formula & symmetry & system & theory & remark & result \\
\hline
Ti2Te3 & P2_1/m & - & r2SCAN+rVV10 & - & ⟨q_Bader⟩(Ti) 1.40 e; ⟨q_Bader⟩(Te) -0.93 e \\
SrAgSF & P4/nmm & electrons & HSE06 with spin–orbit coupling & - & maximum power factor divided by relaxation time at 300 K 2.5 ×10¹⁰ W/(m K² s); maximum power factor divided by relaxation time at 600 K 6.7 ×10¹⁰ W/(m K² s); maximum power factor divided by relaxation time at 900 K 11 ×10¹⁰ W/(m K² s) \\
CoNiCu2(11-20) surface & R3m & 3.7 Å film & HISS & doubtful: it includes the strain energy of another functional's geometry & surface energy σ 1.5 J/m² \\
LiAg(NO3)2 & C2/c & - & r2SCAN & - & ΔEf -0.6 eV/atom \\
ZnSiSb2 & I-42d & - & r2SCAN+rVV10 & - & constant-volume specific heat capacity at 298 K 0.274 J g⁻¹ K⁻¹ \\
CaY2HfO6 & R3 & - & r2SCAN & without LO-TO splitting & highest-frequency Γ mode without LO–TO splitting 644 1/cm \\
Cr(110)/wurtzite-structured ZnO(11−20) & - & - & r2SCAN+rVV10 & this method failed a lab check: a work of adhesion's change between two substrates & W_sep 2.45 J/m²; work of adhesion (capped at twice the metal surface energy) 2.45 J/m²; Young's contact angle 103 ° \\
AlAsO4 & P3121 & O vacancy, site 6c at 0.11 0.7 0.28, in the growth that favours it most & r2SCAN with HSE06 band edges & further charges may be stable & defect formation energy at mid-gap 1.89 eV \\